compound	symmetry	system	method	result
CoNiPd14	Amm2	-	r²SCAN	DOS(E$_F$) 1.06 per eV per atom
monoclinic ordered Mg$_{0.8}$Cd$_{0.2}$Te	P2$_1$	(102) surface plane, atoms: as cut, against: water	r2SCAN+rVV10	surface ionization potential (semilocal DFT) 5.24 eV; surface electron affinity E$_{ea}$ calculated with a semilocal XC functional 2.53 eV; driving force for photocatalytic hydrogen evolution at pH 7 (semilocal DFT) 1.50 eV; energy of the water oxidation level at pH 7 relative to the valence band maximum with a nonhybrid functional -0.01 eV; limiting overpotential available for splitting neutral water from non-hybrid DFT -0.01 eV
monoclinic IrSe$_2$Br$_{12}$	C2/m	-	r2SCAN+rVV10	μ_Ir 0.50 μB
PbVO2(PO4)	P21/c	-	r²SCAN	number of 3p electrons per phosphorus atom in filled states 1.0; centroid of the occupied P 3p PDOS (E$_{VBM}$ = 0) -5.20 eV; number of 2p electrons per oxygen atom in filled states 4.9; centroid of the occupied O 2p PDOS (E$_{VBM}$ = 0) -2.76 eV